We ran r²SCAN on an interstitial S atom in monoclinic C6 Ti5 V1 (space group C2/m) and found that its change in the cell's net magnetic moment due to a single sulfur interstitial is 0.00 Bohr magnetons.